Calculated properties

CsCoVF6 in P-1 by r2SCAN+U shifted to the HSE06 gap → onset of direct absorption at 1 per μm 4.16 eV, theoretical onset above band gap 0.58 eV, onset of direct absorption at 10 per μm 7.02 eV, direct absorption at 589 nm 0.00 per μm, efficiency of an ideal solar cell 0.5 μm thick by direct absorption 0.1 %
orthorhombic ZnCl2 by r2SCAN+rVV10 shifted to the HSE06 gap → onset of direct absorption at 1 per μm 5.62 eV, theoretical onset above band gap 0.03 eV, onset of direct absorption at 10 per μm 6.25 eV, direct absorption at 589 nm 0.00 per μm, efficiency of an ideal solar cell 0.5 μm thick by direct absorption 0.0 %
Tb2Te4O11 in C2/c by r2SCAN shifted to the HSE06 gap (remark: 4f levels left out) → onset of direct absorption at 1 per μm 4.76 eV, theoretical onset above band gap 0.13 eV, onset of direct absorption at 10 per μm 4.87 eV, direct absorption at 589 nm 0.00 per μm, efficiency of an ideal solar cell 0.5 μm thick by direct absorption 0.0 %